Computed values

r2SCAN predicts that the Mössbauer signal from 99Ru nuclei in V<sub>4</sub>Ru<sub>5</sub>Ge (space group P4/mmm) has an average isomer shift relative to Ru metal of -0.08 mm/s.
r2SCAN gives La<sub>2</sub>PdAg (space group P2<sub>1</sub>/m) (remark: metallic, and in good metals electrons carry most of the heat) a B/G of 5.04, a longitudinal speed of sound of 3.16 km s⁻¹, a transverse speed of sound of 1.25 km s⁻¹, an average sound speed v<sub>avg</sub> of 1.42 km s⁻¹, a Debye temperature of 140 K and a theoretical minimum κ<sub>L</sub> of 0.35 W/m-K.
r²SCAN+rVV10 predicts that RbPbIn<sub>2</sub>Br<sub>5</sub> (space group Cmc2<sub>1</sub>) has an occupied In 5s band centre relative to the VBM of -2.57 eV, an In 5p electron count per atom (filled states) of 0.8, a Br 4p electron count per atom (filled states) of 5.4 and an occupied Br 4p band centre relative to the VBM of -2.50 eV.
HSE06 gives a (110) film of YPdNiIn (about 9 Å thick, with Pb for the outermost In) a density of states within about 0.2 eV of the Fermi energy of 0.481 states/eV per atom.
r2SCAN predicts that Y<sub>4</sub>C<sub>2</sub>BiSb (space group P-6m2) has a mean atomic volume of 22.5 Å³ per atom.
r2SCAN gives calcium thiosilicate (space group P2<sub>1</sub>/m) a formation energy relative to the convex hull of 49 meV per atom, a cohesive energy per atom of 4.67 eV atom⁻¹ and a ρ of 2.52 g/cc.
PET-OMat-S+D3(BJ) (machine-learned potential) gives ordered Sc<sub>0.5</sub>Al<sub>0.5</sub>N (space group P-4m2) (+1% (001) biaxial strain) a direction-averaged lattice contribution to the thermal conductivity at 300 K of 89.64 W/m-K, a lattice thermal conductivity κ<sub>⊥</sub> (normal to c) at 300 K of 103.5 W/m-K, a κ<sub>ph</sub> ∥ c at 300 K of 62.00 W/m-K and a κ<sub>l</sub>,avg (300 K, no isotope scattering) of 89.72 W/m-K.
vdW-DF-cx predicts that PaTe (space group Cmcm) has a ρ of 11.38 g/cc and a DOS at the Fermi level of 2.20 per eV per atom.